Task: estimate the r2SCAN+rVV10 result for an I-42d CdSnP2(100)/I-42d MgGeP2(001) stack (remark: not checked against measurements).
Answer: valence offset (film less substrate) 0.26 eV and conduction offset (film less substrate) -0.59 eV

Task: estimate the r2SCAN+rVV10 with HSE06 band edges result for a Pbcm TlF(100)/Fm-3m NdN(100) stack (remark: 4f levels left out).
Answer: valence offset (film less substrate) -2.34 eV and conduction offset (film less substrate) 0.661 eV

Task: estimate the r2SCAN+rVV10 with HSE06 band edges result for Pnma ThSe2(001) on P4/nmm NaMgAs(001), fit 2.
Answer: valence offset (film less substrate) -0.182 eV and conduction offset (film less substrate) -0.886 eV

Q: What does r2SCAN+rVV10 with HSE06 band edges give for a Fm-3m K2O(111)/R-3m CdCl2(0001) stack?
A: The valence offset (film less substrate) is 4.05 eV and the conduction offset (film less substrate) is 2.40 eV.